Simulation summary

compound, symmetry, method, result
tetragonal PtFe2Mo, I-4m2, r2SCAN, "unsigned on-site spin magnetic moment (Mo, w/ SOC) 0.86 μ_B; net spin magnetisation including spin-orbit coupling 3.92 μB per formula unit"
tetragonal Ir4NiLa2Sb3, P-4m2, r2SCAN, "unsigned on-site spin magnetic moment (Ni, w/ SOC) 0.67 μ_B"
monoclinic UK3Sb2Se6, C2/m, r2SCAN+rVV10, "unsigned on-site spin magnetic moment (U, w/ SOC) 2.53 μ_B"
monoclinic ZrPu2K3Te6, C2/m, r2SCAN+rVV10, "unsigned on-site spin magnetic moment (Pu, w/ SOC) 4.90 μ_B; unsigned on-site spin magnetic moment (Zr, w/ SOC) 0.36 μ_B"
orthorhombic Sn3Mn, Cmce, r2SCAN, "unsigned on-site spin magnetic moment (Mn, w/ SOC) 3.64 μ_B"
triclinic TcHICl6, P1, r2SCAN+rVV10, "unsigned on-site spin magnetic moment (Tc, w/ SOC) 1.86 μ_B"
monoclinic VHf2LiF11, C2/m, r2SCAN+U, "unsigned on-site spin magnetic moment (V, w/ SOC) 2.26 μ_B"
orthorhombic Sn2UCuS5, Cmc21, r2SCAN+rVV10, "unsigned on-site spin magnetic moment (U, w/ SOC) 1.12 μ_B"
cubic NpBa6O8, Fm-3m, r2SCAN+U, "unsigned on-site spin magnetic moment (Np, w/ SOC) 2.50 μ_B; net spin magnetisation including spin-orbit coupling 2.86 μB per formula unit"
triclinic Os2NBr8, P-1, r2SCAN+rVV10, "unsigned on-site spin magnetic moment (Os, w/ SOC) 0.31 μ_B"
Fe2Pd3Pt3, Pmmm, r2SCAN, "unsigned on-site spin magnetic moment (Fe, w/ SOC) 3.56 μ_B; unsigned on-site spin magnetic moment (Pd, w/ SOC) 0.39 μ_B; unsigned on-site spin magnetic moment (Pt, w/ SOC) 0.42 μ_B; net spin magnetisation including spin-orbit coupling 9.23 μB per formula unit"
CaPa2F11, Ibam, r2SCAN, "unsigned on-site spin magnetic moment (Pa, w/ SOC) 0.33 μ_B; net spin magnetisation including spin-orbit coupling 0.84 μB per formula unit"